Q: What does HSE06 give for rhombohedral BiGaGe2Te6 (R3)?
A: The calculated band gap is 1.1 eV.

Q: What does TPSS give for trigonal BaO6RhTe (P312) (remark: doubtful: the average over energy may be far from the value at the Fermi level itself, and can even change the other way)?
A: The density of states within about 0.2 eV of the Fermi level is 0.518 states/eV per atom.